DFT results

When Ba₃CaAu [Pm3̄m] is calculated with r2SCAN meta-GGA, the elastic constant (C11) is 29.9 GPa, the elastic constant (C12) is 10.2 GPa and the elastic constant (C44) is 8.0 GPa.
When MgMnV₄O₁₂ [C2] is calculated with r²SCAN+U, the elastic constant (C11) is 102 GPa, the elastic constant (C12) is 42.1 GPa, the elastic constant (C13) is 37.8 GPa, the elastic constant (C22) is 80.7 GPa, the elastic constant (C23) is 32.7 GPa and the elastic constant (C33) is 110 GPa.
We ran r2SCAN meta-GGA on RhV₂S₄ [C2/m] and found that its elastic constant (C44) is 66.4 GPa, its elastic constant (C55) is 62.8 GPa, its elastic constant (C66) is 57.4 GPa, its elastic constant (C15) is -11.2 GPa, its elastic constant (C25) is 8.7 GPa and its elastic constant (C35) is 20.3 GPa.
We ran r²SCAN+rVV10 on C₂₄H₃₀N₄O₆P₂ [P1̄] and found that its elastic constant (C11) is 20.2 GPa, its elastic constant (C12) is 16.8 GPa, its elastic constant (C13) is 18.4 GPa, its elastic constant (C22) is 36.1 GPa, its elastic constant (C23) is 14.7 GPa and its elastic constant (C33) is 30.4 GPa.
When Zn₂V₃O₈ [P1] is calculated with r²SCAN+U, the elastic constant (C45) is 2.0 GPa, the elastic constant (C46) is 7.1 GPa and the elastic constant (C56) is 25.9 GPa.
We ran r2SCAN meta-GGA on Ag2SeS [Cm] (remark: elastically unstable) and found that its elastic constant (C44) is 8.9 GPa, its elastic constant (C55) is 15.5 GPa, its elastic constant (C66) is -6.3 GPa, its elastic constant (C15) is -1.5 GPa, its elastic constant (C25) is 12.1 GPa and its elastic constant (C35) is 9.4 GPa.
When Nb₄CuSi [P4/mcc] is calculated with r2SCAN meta-GGA, the elastic constant (C11) is 288 GPa, the elastic constant (C12) is 142 GPa, the elastic constant (C13) is 145 GPa, the elastic constant (C33) is 294 GPa, the elastic constant (C44) is 115 GPa and the elastic constant (C66) is 99.5 GPa.
We ran r²SCAN+U on AlCrF6 [R-3] and found that its elastic constant (C15) is -8.8 GPa.
When Cd₃BeSe₄ [P4̄3m] is calculated with r²SCAN+rVV10, the elastic constant (C11) is 76.6 GPa, the elastic constant (C12) is 51.0 GPa and the elastic constant (C44) is 27.5 GPa.
When AgPdF₆ [P1̄] is calculated with r2SCAN meta-GGA, the elastic constant (C45) is -2.3 GPa, the elastic constant (C46) is 6.6 GPa and the elastic constant (C56) is 7.8 GPa.
We ran r2SCAN meta-GGA on Ba₂GeSi₃O₁₀ [P2₁] and found that its elastic constant (C11) is 78.0 GPa, its elastic constant (C12) is 38.7 GPa, its elastic constant (C13) is 21.2 GPa, its elastic constant (C22) is 100 GPa, its elastic constant (C23) is 35.7 GPa and its elastic constant (C33) is 137 GPa.
We ran r²SCAN+rVV10 on AsOBr [C2] and found that its elastic constant (C44) is 10.9 GPa, its elastic constant (C55) is 10.7 GPa, its elastic constant (C66) is 2.9 GPa, its elastic constant (C15) is -6.3 GPa, its elastic constant (C25) is -0.3 GPa and its elastic constant (C35) is -6.5 GPa.
When LaAuGaAl2 [Imm2] is calculated with r2SCAN meta-GGA, the elastic constant (C11) is 144 GPa, the elastic constant (C12) is 47.7 GPa, the elastic constant (C13) is 71.7 GPa, the elastic constant (C22) is 150 GPa, the elastic constant (C23) is 71.6 GPa and the elastic constant (C33) is 143 GPa.
When C4H11GaN2S2 [P21/c] is calculated with r²SCAN+rVV10, the elastic constant (C44) is 9.6 GPa, the elastic constant (C55) is 7.3 GPa, the elastic constant (C66) is 6.8 GPa, the elastic constant (C15) is 0.6 GPa, the elastic constant (C25) is -0.9 GPa and the elastic constant (C35) is 0.0 GPa.
When Ba2Sr3Ge3Si4 [P-62m] is calculated with r2SCAN meta-GGA, the elastic constant (C11) is 91.9 GPa, the elastic constant (C12) is 28.8 GPa, the elastic constant (C13) is 22.6 GPa, the elastic constant (C33) is 93.6 GPa and the elastic constant (C44) is 29.3 GPa.
When VN [I41md] is calculated with r2SCAN meta-GGA, the elastic constant (C11) is 835 GPa, the elastic constant (C12) is 139 GPa, the elastic constant (C13) is 145 GPa, the elastic constant (C33) is 699 GPa, the elastic constant (C44) is 258 GPa and the elastic constant (C66) is 299 GPa.